DFT results

* Cs3Pb2CuF9 (space group No. 12): r2SCAN meta-GGA magnitude of m_s(Cu) with SOC 0.75 Bohr magnetons
* BiMgPtO6 (space group No. 102): r2SCAN meta-GGA magnitude of m_s(Pt) with SOC 0.24 Bohr magnetons